Simulation summary

Formula, Symmetry, Case, Method, Relative change in the (001) interplanar spacing [%]
tetragonal FeRh3Al2, "P4/mmm, No. 123", -1.6% biaxial strain in the (001) plane, PBEsol, 1.860